First-principles data

[r2SCAN meta-GGA] trigonal Ba3Mn4Hg2As4 (P-3m1): K0 = 46 GPa
[r2SCAN meta-GGA] tetragonal Ti5ZnGa4 (P4/mmm): K0 = 124 GPa
[DFT (PBEsol)] Ta3Ru2 (P4/m): K0 = 262 GPa
[r2SCAN+U] Sc4GeTe4 (C2/m): K0 = 48 GPa
[r2SCAN meta-GGA] hexagonal Y2NiGe3 (P6/mmm): K0 = 98 GPa
[r2SCAN meta-GGA] cubic Ho4Ir7Ge6 (Im-3m): K0 = 177 GPa
[DFT (PBEsol)] monoclinic CoTi2Te4 (C2/m): K0 = 82 GPa
[PET-OMAD-S (machine-learned potential)] monoclinic Sc2InY2N5 (C2/m): K0 = 171 GPa
[r2SCAN meta-GGA] trigonal Ba4RhTi3O12 (P3m1): K0 = 133 GPa
[r2SCAN meta-GGA] rhombohedral Li2Si (R-3m): K0 = 34 GPa
[r2SCAN meta-GGA] triclinic Li6CuB4O10 (P-1): K0 = 68 GPa
[r2SCAN meta-GGA] trigonal Hf13Mo3N16 (P3m1): K0 = 280 GPa